{"formula": "Fm-3m Pt(111) on Fm-3m Cs2TeCl6(111)", "xc": "r2SCAN+rVV10 with HSE06 band edges", "remark": "this method failed a lab check: a barrier's change between two metals on one substrate", "electron barrier [eV]": 1.08, "hole barrier [eV]": 2.11}
{"formula": "C3H6ClN3O4", "sg": "Cmc21", "xc": "DFT-HSE06", "computed band gap [eV]": 3.74}
{"formula": "B5PAs2Sb2", "sg": "Imm2, No. 44", "case": "O(i) (q = 0), 50-atom cell, from the pure elements", "xc": "DFT-PBEsol", "defect formation energy [eV]": -1.75}
{"formula": "BaMgCrF7", "sg": "P21/c", "xc": "r2SCAN+U shifted to the HSE06 gap", "refractive index at 589 nm (at 32° from a)": 1.52, "refractive index at 589 nm (along b)": 1.53, "refractive index at 589 nm (at 35° from c)": 1.53}